DFT results

Formula, Symmetry, Method, Result
AlGaAsSb, "R3m, no. 160", PBE, unit cell volume (hexagonal axes) 320.5 Å³; number of atoms in the cell 12
dititanium nitride (Ti2N), "P-3m1, no. 164", HSE03, unit cell volume 36.54 Å³; number of formula units Z 1
Cu4PtNi2Al, R-3m, PBEsol, "unit cell volume (hexagonal axes, 24 atoms) 285.1 Å³"
NbInF6, "Fm-3m, no. 225", PBEsol, unit cell volume (32 atoms) 796.4 Å³; volume per atom 24.89 Å³
Sn8ZnNi, "C222, no. 21", PET-OMat-S (machine-learned potential), unit cell volume 494.5 Å³; number of atoms in the cell 20
Co2CaSiSb, "I4mm, no. 107", MACE-MPA-0 (machine-learned potential), unit cell volume (10 atoms) 170.0 Å³; volume per atom 17.00 Å³
Zn2Mg2Se3Te, "Cm, no. 8", r²SCAN, unit cell volume 416.2 Å³; number of formula units Z 2; volume per atom 26.01 Å³
emplectite (BiCuS2), -, PET-OMAD-S (machine-learned potential), unit cell volume (Z = 4) 338.9 Å³